DFT results

According to DFT (PBEsol), PdAu4 (Immm) has a unit cell volume (Z = 2) of 164.6 Å³.
At the DFT (PBEsol) level, Sn4ZnTe5 (I4) shows a conventional cell volume (Z = 2) of 585.9 Å³.
According to DFT (r2SCAN), CuInSSe (I2_12_12_1) has a unit cell volume of 365.3 Å³, a number of formula units Z of 4 and a volume per atom of 22.83 Å³.
According to optPBE-vdW, magnesia (MgO) has a cell volume (Z = 4) of 76.48 Å³.
According to DFT (PBEsol), MgSi2 (R-3m) has a unit cell volume (hexagonal axes) of 170.9 Å³ and a number of atoms in the cell of 9.
According to MS2, Na2BiH (I4mm) has a volume of the conventional unit cell (8 atoms) of 215.3 Å³.
According to DFT (r2SCAN), GaBNAs (P3m1) has a unit cell volume of 50.97 Å³ and a number of atoms in the cell of 4.
According to DFT (r2SCAN), Mg3Sc4Cu (P4/mmm) has a volume of the conventional unit cell (Z = 1) of 174.3 Å³.
According to SCAN+rVV10, WTi2C2Si (P63/mmc) has a cell volume (Z = 2) of 142.5 Å³.
At the DFT (LDA) level, ZnIn (P-6m2) shows a unit cell volume of 39.47 Å³ and a number of atoms in the cell of 2.
At the GFN1-xTB (tight binding) level, Co4Ni4Si3Ge (Pm) shows a unit-cell volume (12 atoms) of 136.0 Å³.
At the SevenNet-l3i5 (machine-learned potential) level, alpha-hexacelsian (barium aluminum silicate) shows a conventional cell volume of 196.5 Å³ and a number of formula units Z of 1.
According to MEAM (force field), hcp Co (P63/mmc) has a unit-cell volume (2 atoms) of 22.10 Å³ and a volume per atom of 11.05 Å³.
At the r2SCAN+U level, WF4 (Fmmm) shows a conventional cell volume of 259.0 Å³ and a number of atoms in the cell of 20.
At the PET-OMat-S+D3(BJ) (machine-learned potential) level, CdZn2S2Se (C222) shows a cell volume (Z = 2) of 239.8 Å³.
At the CHGNet 0.3.0 (machine-learned potential) level, Sn2HfTiO6 (P4/mmm) shows a cell volume V of 132.6 Å³ and a number of atoms in the cell of 10.
According to r2SCAN+rVV10, Mn2PtAl2 (C2/m) has a cell volume V (20 atoms) of 282.6 Å³.
According to MACE-MPA-0 (machine-learned potential), cubic perovskite PbSnO3 (Pm-3m) has a conventional cell volume of 69.93 Å³ and a number of formula units Z of 1.
According to MACE-MPA-0 (machine-learned potential), MoRhAl2 (P4/mmm) has a conventional cell volume (Z = 1) of 56.08 Å³.
At the r2SCAN+U level, K2Co(SeO4)2·2H2O (P-1) shows a unit cell volume of 237.7 Å³, a number of formula units Z of 1 and a volume per atom of 12.51 Å³.
At the DFT (r2SCAN) level, MgMo2O4 (I-4m2) shows a conventional cell volume (28 atoms) of 298.8 Å³ and a volume per atom of 10.67 Å³.
At the r2SCAN+D3(BJ) level, purple plague (AuAl2) (Fm-3m) shows a unit cell volume of 213.5 Å³ and a number of atoms in the cell of 12.
According to r2SCAN+rVV10, In4TeSe2 (Pnnm) has a unit cell volume (28 atoms) of 822.1 Å³.
At the DFT (r2SCAN) level, CaMgOsH6 (F-43m) shows a unit cell volume (36 atoms) of 334.1 Å³.